First-principles data

Formula & Symmetry & Theory & Result & measured \\
\hline
CaNiN & P42/mmc & r2SCAN meta-GGA & ρ 4.28 g cm⁻³; energy of cohesion 4.60 eV atom⁻¹ & - \\
Li2PdTe & Fm-3m & r2SCAN meta-GGA & ρ 6.24 g cm⁻³; signed distance to the hull of all other phases (positive above) 252 meV/atom; energy of cohesion 3.03 eV atom⁻¹; D(E$_{F}$) 0.31 per eV per atom & - \\
LaAcMo$_{2}$N$_{6}$ & Pm, No. 6 & r²SCAN+D4 & ρ 8.01 g cm⁻³ & - \\
manganese selenide & P$\bar{4}$3m, No. 215 & r2SCAN meta-GGA & ρ 4.26 g cm⁻³; signed distance to the hull of all other phases (positive above) 36 meV/atom; energy of cohesion 3.78 eV atom⁻¹ & MnSe (cubic, Fm-3m): density 5.35 g/cm³; MnSe (α, Fm-3m): cohesive energy 697.9 kJ/mol, or 3.617 eV per atom (0 K, mass spectrometry) \\
Cu$_{3}$TaSe$_{2}$S$_{2}$ & Cmm2, No. 35 & r2SCAN meta-GGA & ρ 5.68 g cm⁻³; signed distance to the hull of all other phases (positive above) -2 meV/atom; energy of cohesion 4.49 eV atom⁻¹ & - \\
BeSO4·4H2O & I-4c2 & r²SCAN+rVV10 & ρ 1.76 g cm⁻³; energy of cohesion 4.10 eV atom⁻¹ & density 1.713 g/cm³ (tetragonal, 283.65 K) \\
SrSiN$_{2}$ & I$\bar{4}$2d, No. 122 & r2SCAN meta-GGA & ρ 4.54 g cm⁻³; signed distance to the hull of all other phases (positive above) 58 meV/atom; energy of cohesion 5.34 eV atom⁻¹ & - \\
bismuth magnesium titanate & Cm, No. 8 & vdW-DF3-opt2 & ρ 7.08 g cm⁻³; signed distance to the hull of all other phases (positive above) 27 meV/atom & - \\